We ran r²SCAN+rVV10 on monolayer SnSe on NbS2 and found that its unrelaxed work of separation is 0.486 J/m², its spacing is 2.96 Å, its work function of the contact is 6.27 eV and its change of vacuum level on adding the sheet is -1.36 eV. When the Ni(100)/antimonene monolayer junction is calculated with r²SCAN+rVV10, the unrelaxed work of separation is 1.902 J/m², the spacing is 2.156 Å, the work function of the contact is 5.062 eV and the change of vacuum level on adding the sheet is -0.627 eV. We ran r²SCAN+rVV10 on the TiN(110)/GeSe monolayer junction (remark: the sheet didn't stay whole) and found that its unrelaxed work of separation is 2.970 J/m², its work function of the contact is 3.060 eV and its change of vacuum level on adding the sheet is 1.181 eV. We ran r²SCAN+rVV10 on the Ag(100)/α-In₂Se₃ monolayer (tetrahedral In down) junction and found that its unrelaxed work of separation is 0.553 J/m², its spacing is 2.656 Å, its work function of the contact is 4.301 eV and its change of vacuum level on adding the sheet is 1.138 eV.